V4Ir2CN (P-3m1) by r2SCAN (remark: metallic, and in good metals electrons carry most of the heat) → bulk over shear modulus 1.81, longitudinal sound speed 6.78 km/s, transverse sound speed 3.82 km/s, mean sound speed 4.25 km/s, Debye temperature 565 K, minimum lattice thermal conductivity 1.6 W/(m K)
La3Ni7Al2 (R-3m) by r2SCAN (remark: metallic, and in good metals electrons carry most of the heat) → bulk over shear modulus 2.73, longitudinal sound speed 4.60 km/s, transverse sound speed 2.29 km/s, mean sound speed 2.57 km/s, Debye temperature 303 K, minimum lattice thermal conductivity 0.80 W/(m K)
AgRhTe4 (P2/m) by r²SCAN+rVV10 (remark: metallic, and in good metals electrons carry most of the heat) → bulk over shear modulus 1.63, longitudinal sound speed 3.19 km/s, transverse sound speed 1.85 km/s, mean sound speed 2.06 km/s, Debye temperature 206 K, minimum lattice thermal conductivity 0.44 W/(m K)
Ni(BrO4)2·6H2O (P-3) by r²SCAN+rVV10 → bulk over shear modulus 2.55, longitudinal sound speed 3.63 km/s, transverse sound speed 1.84 km/s, mean sound speed 2.07 km/s, Debye temperature 296 K, minimum lattice thermal conductivity 0.94 W/(m K)
CaInBi2 (P4/mmm) by r²SCAN+rVV10 (remark: metallic, and in good metals electrons carry most of the heat) → bulk over shear modulus 3.43, longitudinal sound speed 2.78 km/s, transverse sound speed 1.28 km/s, mean sound speed 1.44 km/s, Debye temperature 140 K, minimum lattice thermal conductivity 0.32 W/(m K)
Ag6SnF12 (R-3) by r2SCAN (remark: metallic, and in good metals electrons carry most of the heat) → bulk over shear modulus 6.17, longitudinal sound speed 3.62 km/s, transverse sound speed 1.32 km/s, mean sound speed 1.50 km/s, Debye temperature 181 K, minimum lattice thermal conductivity 0.57 W/(m K)
LaPd4Ga (Cmmm) by r2SCAN (remark: metallic, and in good metals electrons carry most of the heat) → bulk over shear modulus 3.01, longitudinal sound speed 4.46 km/s, transverse sound speed 2.14 km/s, mean sound speed 2.40 km/s, Debye temperature 272 K, minimum lattice thermal conductivity 0.70 W/(m K)
Sr2CoO2Cl2 (I4/mmm) by r²SCAN+U → bulk over shear modulus 1.66, longitudinal sound speed 5.12 km/s, transverse sound speed 2.96 km/s, mean sound speed 3.29 km/s, Debye temperature 374 K, minimum lattice thermal conductivity 0.90 W/(m K)
Ta3Ru5 (Cmmm) by r2SCAN (remark: metallic, and in good metals electrons carry most of the heat) → bulk over shear modulus 2.35, longitudinal sound speed 5.54 km/s, transverse sound speed 2.89 km/s, mean sound speed 3.23 km/s, Debye temperature 388 K, minimum lattice thermal conductivity 1.0 W/(m K)
Co5InAl4 (P4/mmm) by r2SCAN (remark: metallic, and in good metals electrons carry most of the heat) → bulk over shear modulus 1.42, longitudinal sound speed 6.59 km/s, transverse sound speed 3.97 km/s, mean sound speed 4.39 km/s, Debye temperature 569 K, minimum lattice thermal conductivity 1.5 W/(m K)
FeRuIr2 (P4/mmm) by r2SCAN (remark: metallic, and in good metals electrons carry most of the heat) → bulk over shear modulus 1.62, longitudinal sound speed 5.69 km/s, transverse sound speed 3.31 km/s, mean sound speed 3.68 km/s, Debye temperature 459 K, minimum lattice thermal conductivity 1.2 W/(m K)
C10H12CdO8 (C2/c) by r²SCAN+rVV10 → bulk over shear modulus 2.47, longitudinal sound speed 3.88 km/s, transverse sound speed 1.99 km/s, mean sound speed 2.23 km/s, Debye temperature 319 K, minimum lattice thermal conductivity 1.0 W/(m K)